Simulation summary

r²SCAN gives Zn4ScCa3 (space group #123) an interband ε_2 at 0.5 eV of 69, an interband ε_2 at 0.75 eV of 48, an interband ε_2 at 1 eV of 17, an interband ε_2 at 1.25 eV of 12, an interband ε_2 at 1.5 eV of 11 and an interband ε_2 at 2 eV of 8.3.